First-principles data

We ran r²SCAN on orthorhombic Mn2NiRh5 (Pbam, no. 55) and found that its field gradient Vzz (Mn) is 0.87 ×10²¹ V/m², its field gradient's asymmetry (Mn) is 0.85, its quadrupole coupling size (Mn) is 6.98 MHz, its highest NQR line (Mn) is 1.89 MHz, its field gradient Vzz (Ni) is 1.02 ×10²¹ V/m² and its field gradient's asymmetry (Ni) is 0.72.
When hexagonal YVO3 (P6_3cm, no. 185) is calculated with r²SCAN+U, the field gradient Vzz (V) is -8.47 ×10²¹ V/m², the field gradient's asymmetry (V) is 0.06, the quadrupole coupling size (V) is 10.6 MHz and the highest NQR line (V) is 2.28 MHz.
We ran r²SCAN on RbKTcF6 (P-31c) and found that its field gradient Vzz (F) is 10.5 ×10²¹ V/m² and its field gradient's asymmetry (F) is 0.12.
We ran r²SCAN on tetragonal TaNbNiRh (P4mm, no. 99) and found that its field gradient Vzz (Rh) is -11.8 ×10²¹ V/m² and its field gradient's asymmetry (Rh) is 0.00.